| Formula | Symmetry | Theory | Remark | Result |
|---|---|---|---|---|
| Ir4 Si2 Sr1 | P4₂/mnm, #136 | DFT-r2SCAN | - | absorption of a small sphere in water (400 to 700 nm) 10 μm²/μm³; absorption of a small sphere in water (700 to 1350 nm) 4.4 μm²/μm³ |
| Mg1 O2 V1 | Fd-3m, #227 | r2SCAN+U | without LO-TO splitting | top optical phonon 575 cm-1 |
| Cl2 I1 Nb1 O1 | C2, #5 | r2SCAN+rVV10 shifted to the HSE06 gap | - | calculated onset above band gap 0.11 eV; onset of direct absorption at 10 per μm 2.58 eV; direct absorption at 589 nm 0.00 per μm; efficiency of an ideal solar cell 0.5 μm thick by direct absorption 17.3 % |
| Br1 Cl6 Os1 Rb2 | P-1, #2 | r2SCAN+rVV10 | - | energy above hull 81 meV/atom; cohesive energy 3.24 eV/atom; density 3.66 g/cm³; formation energy with spin-orbit coupling -1.285 eV/atom |